CaLaCuSe₃ (space group Pnma) was studied in r2SCAN+rVV10, where its hole effective mass along the c axis equals 0.40 mₑ, its effective hole mass parallel to a equals 1.0 mₑ and its mh* along b equals 1.4 mₑ.

AuAlS₂ (space group C2) was studied in r2SCAN meta-GGA, where its E_form equals -0.78 eV per atom.

InGaS₂Se (space group Cm) (+0.75% biaxial strain parallel to (001)) was studied in GGA-PBEsol, where its atomic volume equals 24.5 Å3/atom.

SrLaIn₄ (space group Imm2) was studied in r2SCAN meta-GGA, where its product of resistivity and electron mean free path along the least favourable axis equals 35.2 ×10⁻¹⁶ Ω m².

The (11-20) surface of YRu3B2 (space group P6/mmm) (ending in half a plane of Ru over YRuB2) was studied in r2SCAN meta-GGA, where its Δz of surface Ru (positive away from the slab center) equals -0.03 Å.

Within r2SCAN meta-GGA, the (001) surface of alpha-hafnium oxyphosphate (HfO₃ termination above OP) is found to have an empty surface state depth below EC of 0.58 eV and an isotropic surface stress f (tensile positive) of 1.0 N/m.

Within r2SCAN meta-GGA, NaLiYb₂F₈ (space group Cmcm) is found to have an E_form of -3.79 eV per atom.

Within r2SCAN meta-GGA, CuCd₂GaS₄ (space group Cm) is found to have a rigidity modulus of 22.6 GPa, a tensile modulus of 60.6 GPa, a negative ratio of transverse to axial strain of 0.34, a mass per unit volume of 4.62 g cm⁻³, a bulk modulus (K) of 63.6 GPa and a universal anisotropic index of 0.40.